{"compound": "SrPrMn₂O₅F", "space_group": "P2₁", "method": "r²SCAN", "E(lowest non-altermagnetic order) − E(lowest altermagnetic order) [meV per magnetic atom]": -68.9}